Calculated properties

| Formula | Space group | Functional | Remark | Mean linear thermal expansivity at room temperature [×10⁻⁶ K⁻¹] | Macroscopic Grüneisen parameter at room temperature |
|---|---|---|---|---|---|
| Ti2N2O | I4/mmm, no. 139 | r2SCAN meta-GGA | doubtful: two programs disagree under PBEsol | 1.581 | 0.416 |